First-principles data

Within SevenNet-0 (machine-learned potential), triclinic Al₃Ga₅Si₄O₂₀ (space group P1) is found to have a unit cell volume of 376.3 Å³ and a number of formula units Z of 1.
Within GGA-PBEsol, monoclinic Sr₂ZnTeO₆ (space group C2/m) is found to have a cell volume V (20 atoms) of 251.4 Å³.